{"compound": "Sn₂InTe", "space_group": "No. 164", "method": "r2SCAN+rVV10", "calculated E_gap [eV]": 0.00}
{"compound": "Al₃Ir₂La", "space_group": "No. 191", "method": "r²SCAN", "La 5d orbital occupancy per atom": 2.3, "centroid of the occupied La 5d PDOS (E_F = 0) [eV]": -2.53, "La 4f orbital occupancy per atom": 0.2, "centroid of the occupied La 4f PDOS (E_F = 0) [eV]": -2.22, "Ir 5d orbital occupancy per atom": 8.1, "centroid of the occupied Ir 5d PDOS (E_F = 0) [eV]": -2.94}
{"compound": "Pt₂CuSe₄", "space_group": "No. 227", "method": "r²SCAN", "perceptual lightness L*": 74, "redness (a*)": -3, "CIE 1976 b* coordinate": -5, "CIELAB chroma C*": 6}
{"compound": "CeNiPuO6", "space_group": "P-31c", "method": "HSE06", "calculated E_gap [eV]": 2.35}
{"compound": "CaFe₂O₄ (calcium ferrite)", "space_group": "No. 63", "system": "at T = 600 K", "method": "r2SCAN+U", "lattice thermal conductivity κ_L in the a direction [W m-1 K-1]": 3.5, "κ_ph ∥ b [W m-1 K-1]": 3.2, "lattice thermal conductivity along the c axis [W m-1 K-1]": 3.2}
{"compound": "CaF₂(110)/MoN(10-10) junction", "method": "r2SCAN+rVV10", "remark": "an idealized interface; this method failed its lab check", "inverse interfacial capacitance density including ionic relaxation [m²/F]": -2.3, "relaxed-ion interfacial contribution to the equivalent oxide thickness [angstrom]": -0.8}
{"compound": "La₄CAs", "space_group": "No. 15", "method": "r²SCAN", "electric field gradient V_zz at C [×10²¹ V/m²]": -0.56, "(V_xx − V_yy)/V_zz at the C site": 0.60, "electric field gradient V_zz at As [×10²¹ V/m²]": -2.89, "(V_xx − V_yy)/V_zz at the As site": 0.87, "abs(C_Q) for As [MHz]": 21.7, "highest-frequency As NQR line [MHz]": 12.1}
{"compound": "GeSi2Se6", "space_group": "C2/c", "system": "at 600 K", "method": "r2SCAN+rVV10", "lattice thermal conductivity κ_L in the a direction [W m-1 K-1]": 1.1, "κ_ph ∥ b [W m-1 K-1]": 0.85, "lattice thermal conductivity along the c axis [W m-1 K-1]": 0.86}
{"compound": "SiCoGe", "space_group": "No. 62", "system": "+2% axial strain in the [010] direction", "method": "PBEsol", "average volume per atom [Å³/atom]": 13.9}
{"compound": "Ru₂NaRb₂FrO₈", "space_group": "No. 164", "method": "r²SCAN", "formation energy from the elements [eV/atom]": -1.48}
{"compound": "Cd6S5Te", "space_group": "R3", "system": "at 4.5 GPa", "method": "M06-SX", "calculated E_gap [eV]": 2.14}
{"compound": "InAu₂La₂", "space_group": "No. 127", "method": "r²SCAN", "remark": "metallic, and in good metals electrons carry most of the heat", "Pugh's ratio B/G": 2.93, "speed of longitudinal sound waves [km/s]": 3.29, "S-wave velocity V_S [km/s]": 1.59, "mean sound speed [km/s]": 1.79, "Debye temperature θ_D [K]": 178, "minimum lattice thermal conductivity [W m-1 K-1]": 0.40}
{"compound": "InAgGeTe₄", "space_group": "No. 82", "system": "Cr atom occupying an In lattice site (Cr_In)", "method": "r2SCAN+rVV10 with HSE06 band edges", "(+1/0) thermodynamic transition level above the valence band edge [eV]": 0.18, "donor ionization energy (+1/0) [eV]": 1.17, "acceptor ionization energy (0/-1) [eV]": 0.70, "(0/-1) thermodynamic transition level below the conduction band edge [eV]": 0.65, "(-1/-2) thermodynamic transition level above the valence band edge [eV]": 1.27, "(-1/-2) thermodynamic transition level below the conduction band edge [eV]": 0.08}
{"compound": "BeMgS₂", "space_group": "No. 8", "system": "p-type transport", "method": "r2SCAN+SOC", "Seebeck coefficient (1e+18 cm⁻³ doping, 300 K) [uV/K]": 571, "Seebeck coefficient (1e+19 cm⁻³ doping, 300 K) [uV/K]": 374, "Seebeck coefficient (1e+20 cm⁻³ doping, 300 K) [uV/K]": 189, "Seebeck coefficient (1e+21 cm⁻³ doping, 300 K) [uV/K]": 64}
{"compound": "GaRuCo₂Sc₄", "space_group": "No. 166", "method": "r²SCAN", "Ga 4s orbital occupancy per atom": 1.3, "centroid of the occupied Ga 4s PDOS (E_F = 0) [eV]": -6.55, "Ga 4p orbital occupancy per atom": 2.8, "centroid of the occupied Ga 4p PDOS (E_F = 0) [eV]": -2.15}
{"compound": "GaIr₂Y₄", "space_group": "No. 166", "system": "193Ir Mössbauer spectroscopy", "method": "r²SCAN", "Ir Mössbauer shift δ (w.r.t. Ir metal) [mm/s]": 2.10}
{"compound": "beta-magnesium sulphate", "system": "p-type transport", "method": "r2SCAN+SOC", "Seebeck coefficient (1e+18 cm⁻³ doping, 300 K) [uV/K]": 698, "Seebeck coefficient (1e+19 cm⁻³ doping, 300 K) [uV/K]": 499, "Seebeck coefficient (1e+20 cm⁻³ doping, 300 K) [uV/K]": 304, "Seebeck coefficient (1e+21 cm⁻³ doping, 300 K) [uV/K]": 123}
{"compound": "InPtGe", "space_group": "No. 129", "method": "r²SCAN", "ω_p [eV]": 5.83, "rms band velocity at the Fermi level [×10⁵ m/s]": 8.81, "electrical resistivity times electron MFP [×10⁻¹⁶ Ω m²]": 13.3, "minimum unscreened plasma frequency [eV]": 5.32, "ħω_p (max) [eV]": 6.06, "resistivity scaling figure of merit ρλ for the best axis [×10⁻¹⁶ Ω m²]": 12.4}
{"compound": "arsenolite (tetraarsenic hexoxide)", "space_group": "No. 227", "method": "r2SCAN+rVV10", "calculated E_gap [eV]": 4.52, "expt.": "band gap = 4.0 eV (senarmontite type)"}
{"compound": "GaAu₄Mg", "space_group": "No. 65", "method": "r²SCAN", "ρλ product along the least favorable axis [×10⁻¹⁶ Ω m²]": 12.1}
{"compound": "WRu3", "space_group": "P63/mmc", "system": "on the lattice of TaRu3", "method": "SevenNet-l3i5 (machine-learned potential)", "wavenumber of the lowest-lying optical phonon at the Brillouin zone centre (negative if imaginary) [1/cm]": 46.57}
{"compound": "Mo₃W₂", "space_group": "No. 139", "method": "r²SCAN", "wavenumber of the lowest-lying optical phonon at the Brillouin zone centre (negative if imaginary) [1/cm]": 109.5, "basal-plane resistivity due to electron-phonon scattering at room temperature [μΩ cm]": 5.689, "ρ_c (phonon-limited, 300 K) [μΩ cm]": 6.167, "dimensionless electron–phonon coupling λ_el-ph": 0.355, "mean free path l_e of conduction electrons at room temperature [nm]": 14.42}
{"compound": "Cd2GeSiN4", "space_group": "I-42m", "method": "B3PW91", "calculated E_gap [eV]": 1.99}
{"compound": "TiCuSn", "space_group": "P63mc", "method": "r2SCAN+rVV10", "a-axis plasma frequency [eV]": 1.37, "plasma frequency along the b axis [eV]": 1.37, "Drude plasma frequency for E ∥ c [eV]": 2.95, "highest Drude plasma frequency along any direction [eV]": 2.95}
{"compound": "Sn₃Pb₅TiRb₂Cs₁₀S₄", "space_group": "No. 1", "method": "r2SCAN+rVV10", "theoretical density [g cm⁻³]": 4.67, "E_hull (compound itself excluded from the hull) [meV/atom]": 46, "cohesion energy [eV/atom]": 2.89}
{"compound": "GaPt₂Ti₂Sb", "space_group": "No. 122", "method": "r²SCAN", "second-order elastic constant C11 [GPa]": 214, "second-order elastic constant C12 [GPa]": 123, "second-order elastic constant C13 [GPa]": 122, "second-order elastic constant C33 [GPa]": 211, "second-order elastic constant C44 [GPa]": 75.6, "second-order elastic constant C66 [GPa]": 75.5}
{"compound": "RbNaTaCl6", "space_group": "P-31c", "method": "r2SCAN+rVV10", "saturation magnetization [T]": 0.042}
{"compound": "SnAgTeO₆", "space_group": "No. 15", "method": "HSE06", "largest unsigned sphere-projected magnetic moment among silver sites [Bohr magnetons]": 0.55}
{"compound": "LiBa3Ru2O9", "space_group": "Cmcm", "method": "r²SCAN", "electron DOS effective mass [mₑ]": 7.5, "effective DOS N_c (T = 300 K) [per cm³]": 5.1e+20, "splitting between the lowest CB and the next like-spin CB [eV]": 0.00, "effective mass of holes [mₑ]": 4.8, "density of states effective mass of holes [mₑ]": 4.9, "N_v at room temperature [per cm³]": 2.7e+20}
{"compound": "Ca4Au10In3", "space_group": "Cmce", "method": "r²SCAN", "perceptual lightness L*": 88, "redness (a*)": 0.00, "CIE 1976 b* coordinate": 5, "CIELAB chroma C*": 5}
{"compound": "Mg₃SeS₂", "space_group": "No. 9", "system": "free carriers (electrons)", "method": "r2SCAN+SOC", "Seebeck coefficient (1e+18 cm⁻³ doping, 900 K) [uV/K]": -498, "Seebeck coefficient (1e+19 cm⁻³ doping, 900 K) [uV/K]": -307, "Seebeck coefficient (1e+20 cm⁻³ doping, 900 K) [uV/K]": -169}
{"compound": "Ga₄Co₂Fe", "space_group": "No. 139", "method": "r²SCAN", "remark": "doubtful", "theoretical density [g cm⁻³]": 8.088, "average distance from each atom to its closest neighbor [angstrom]": 2.471, "a-axis lattice constant [angstrom]": 5.678, "c-axis length [angstrom]": 5.765, "mean bond length at the Ga site for 6-fold coordination [angstrom]": 2.471}